Ti<sub>8</sub>Ru<sub>6</sub>CuAg (Fmm2) / PET-OMat-S (machine-learned potential) / unit cell volume (64 atoms) 954.5 Å³
La<sub>2</sub>Al<sub>2</sub>Se (R-3m) / r2SCAN+rVV10 / unit cell volume (hexagonal axes, 15 atoms) 400.5 Å³
ordered Ta<sub>0.5</sub>Nb<sub>0.5</sub> (Fd-3m) / PET-OMAD-S (machine-learned potential) / unit cell volume 282.0 Å³ / number of atoms in the cell 16
AlB2-type lutetium diboride / B3LYP / unit cell volume (Z = 1) 34.26 Å³
Ba<sub>3</sub>LaB<sub>24</sub> (Im-3m) / r2SCAN / unit cell volume (56 atoms) 607.0 Å³
NaH<sub>3</sub>Si<sub>2</sub>O<sub>6</sub> (Fdd2) / r2SCAN / unit cell volume (192 atoms) 2066 Å³
Ir<sub>2</sub>SbAsTe<sub>2</sub> (Pm) / rev-vdW-DF2 / unit cell volume 136.8 Å³ / number of formula units Z 1 / volume per atom 22.81 Å³
Nb<sub>4</sub>Li<sub>3</sub> (P6/mmm) / SOGGA / unit cell volume 110.8 Å³ / number of atoms in the cell 7
hafnium oxide (HfO<sub>2</sub>) (Pca2<sub>1</sub>) / MACE-MPA-0 (machine-learned potential) / unit cell volume (Z = 4) 134.9 Å³
Sc<sub>5</sub>InN<sub>6</sub> (P-3m1) / r2SCAN / unit cell volume (12 atoms) 140.1 Å³
Ga<sub>2</sub>SbP (I-42d) / HSE06 / unit cell volume 387.7 Å³ / number of formula units Z 4 / volume per atom 24.23 Å³
AlGaZnO4 (R3m) / r2SCAN / unit cell volume (hexagonal axes) 215.7 Å³ / number of formula units Z 3
La<sub>3</sub>Pt<sub>8</sub>Sn<sub>3</sub> (C2/m) / r2SCAN / unit cell volume (28 atoms) 593.9 Å³
half-Heusler NbIrGe / r2SCAN / unit cell volume (Z = 4) 214.4 Å³
A15 vanadium-gallium / LDA / unit cell volume (Z = 2) 102.5 Å³
La<sub>2</sub>Ru<sub>2</sub>Ir<sub>2</sub>AsP<sub>3</sub> (C2) / rVV10+SOC / unit cell volume 379.1 Å³ / number of atoms in the cell 20
CoRh<sub>4</sub> (I4/m) / HSE06 / unit cell volume (Z = 2) 134.6 Å³
2H-tungsten disulfide (P6<sub>3</sub>/mmc) / rev-vdW-DF2 / unit cell volume 107.7 Å³ / number of formula units Z 2 / volume per atom 17.94 Å³
CaMg7Ge4 (P-43m) / PET-OMAD-S+D3(BJ) (machine-learned potential) / unit cell volume 258.1 Å³ / number of formula units Z 1
Zr2CoRh (Cmmm) / r2SCAN / unit cell volume 267.6 Å³ / number of atoms in the cell 16
Rb<sub>2</sub>AgF<sub>5</sub> (F222) / r2SCAN / unit cell volume (Z = 4) 617.6 Å³ / volume per atom 19.30 Å³
BSbO<sub>4</sub> (P3<sub>1</sub>21) / PBEsol / unit cell volume (Z = 3) 206.9 Å³ / volume per atom 11.49 Å³
CoRhPd<sub>2</sub>Sn<sub>4</sub> (Pm) / r2SCAN / unit cell volume 149.3 Å³ / number of atoms in the cell 8
Hf<sub>3</sub>NbCN<sub>2</sub> (Imm2) / PET-OMAD-S (machine-learned potential) / unit cell volume 180.7 Å³ / number of atoms in the cell 14
TiTa<sub>5</sub>Ge<sub>3</sub> (R3) / r2SCAN / unit cell volume (hexagonal axes, Z = 3) 484.2 Å³ / volume per atom 17.93 Å³
CrMoO<sub>6</sub> (P4/n) / PBE (remark: doubtful) / unit cell volume (16 atoms) 236.0 Å³
V<sub>3</sub>W<sub>2</sub>Al (P4/mmm) / TM / unit cell volume 86.30 Å³ / number of atoms in the cell 6 / volume per atom 14.38 Å³
Mg2CuGaSe4 (I-4) / PBEsol / unit cell volume (Z = 2) 381.8 Å³
CdMg<sub>2</sub>N<sub>2</sub> (P-3m1) / r2SCAN / unit cell volume 63.13 Å³ / number of atoms in the cell 5
indium antimonide (InSb) (Cmcm) / PBEsol / unit cell volume 648.6 Å³ / number of atoms in the cell 24
K<sub>2</sub>Pd<sub>2</sub>Sn (P-3m1) / r2SCAN / unit cell volume 186.1 Å³ / number of formula units Z 1
ordered Sn<sub>0.125</sub>Si<sub>0.375</sub>Ge<sub>0.5</sub> (I2<sub>1</sub>2<sub>1</sub>2<sub>1</sub>) / GFN1-xTB (tight binding) / unit cell volume 770.9 Å³ / number of atoms in the cell 32 / volume per atom 24.09 Å³